First-principles data

- triclinic Na3BiO(OH)4·2H2O (space group P-1): r2SCAN+rVV10 pressure coefficient of the band gap dE_g/dP 59.3 meV/GPa, computed bandgap volume deformation potential α$_V$ -1.94 eV, computed volume deformation potential of the minimum direct band gap -2.02 eV, bulk modulus (K) 32.7 GPa
- BaPtZn$_3$ (010) surface (space group Cmc2$_1$), 6.0 Å thin film: HSE (remark: doubtful: it includes the strain energy of another functional's geometry) surface formation energy 0.5 J/m2
- Hf3Ru2Pt (space group P4/mmm): r²SCAN V$_{zz}$ at the Ru nucleus 2.58 ×10²¹ V/m², electric field gradient asymmetry η at the ruthenium nucleus 0.00, magnitude of C$_Q$(Ru) 28.7 MHz, highest nuclear quadrupole resonance frequency of ruthenium 8.61 MHz
- C$_2$H$_6$N$_4$O$_4$PRb (010) surface (space group Fdd2), H (out of NH) termination above NH (out of NH$_2$), CO, O, H (out of NH$_2$), NH, RbP, N (out of NH) and NH$_2$: r2SCAN+rVV10 out-of-plane displacement of outer hydrogen atoms (positive away from the slab centre) 0.00 Å
- Ba$_3$Au$_3$In (space group C2/m): r²SCAN g(E$_F$) 0.61 per eV per atom
- Rb2LuSbTe4 (space group P2/m): optB88-vdW computed direct gap E$_g$,dir 1.267 eV
- LaSbO4 (space group I41/a): GGA-PBEsol incompressibility 121 GPa
- Co$_3$Mo/hafnium oxide interface: r²SCAN (remark: a learned potential made the glass) electrode work function (WF) after interface cleavage 4.228 eV, unrelaxed work of separation 2.215 J/m2
- CaCo$_2$Mn$_4$O$_{12}$ (space group P1): HSE computed direct band gap 3.55 eV
- ilmenite-type MgGeO3 (space group R-3), (0001) surface, ending in Mg over 3 O, from the bulk band edges: r²SCAN surface electron affinity (EA) 1.1 eV
- Ra$_2$B$_5$O$_9$I (space group Pnn2), substitutional Si on the B site (Si$_{\mathrm{B}}$), 4c site (0.18, 0.3, 0.5), most favorable growth conditions for this defect: r2SCAN with HSE06 band edges (remark: further charges may be stable) E$_{form}$ at the VBM (q = +1) -2.58 eV, E$_{form}$ at the VBM (q = -1) 7.00 eV
- NdRh6Ge4 (space group P-6m2), at 4 GPa: GGA-PBEsol volume 15 Å³/atom